DFT results

[r²SCAN+rVV10] Ti₃MgSe₆ (P3̄1m, No. 162) (remark: the magnetic order is undecided): net moment = 1.99 μB per formula unit
[DFT (PBEsol)] Co₄Fe₃Si (I4/mmm, No. 139): total spin moment per formula unit = 13.66 μB
[r²SCAN+U+rVV10] ZnCu₆O₄ (I222, No. 23): net magnetic moment per formula unit = 0.00 μB
[r²SCAN+rVV10] Tc₄K₃O₁₂ (P4/mmm, No. 123): total magnetic moment = 0.11 μB per formula unit
[DFT (PBEsol)] In₈CuZnMn₂ (P422, No. 89): magnetic moment per formula unit = 0.12 μB
[r2SCAN meta-GGA] ZnCo₂Ti (P4/mmm, No. 123): total spin moment per formula unit = 0.00 μB
[DFT (PBE)] TiBH (R3̄m, No. 166): total magnetic moment = 0.00 μB per formula unit
[r²SCAN+U+rVV10] V₅MnI₁₂ (C2/m, No. 12): total magnetic moment = 20.00 μB/formula unit
[r²SCANh] SrMg8Cd15S24 (P1): net moment = 0.00 μB per formula unit
[DFT (PBE)] VTaCN (Pmm2, No. 25): net magnetic moment = 0.12 μB/formula unit
[r²SCAN+rVV10] HfZrSe2 (Pmma): magnetic moment = 0.00 μB per formula unit
[DFT (PBEsol)] Au₉Sr₂ (Pmmm, No. 47): net moment per formula unit = 0.00 μB
[optB88-vdW] GaNi₆Mn (P6̄m2, No. 187) (remark: another spin order may be lower): net magnetic moment = 5.10 μB per formula unit
[r2SCAN meta-GGA] K3AlZrBr10 (R3m): total magnetic moment = 0.00 μB per formula unit
[r2SCAN meta-GGA] Zr₃Ba₃O₈ (P4/mmm, No. 123): net magnetic moment per formula unit = 0.00 μB
[r²SCANh] InZnAgSe₃ (Cm, No. 8): magnetic moment = 0.00 μB/formula unit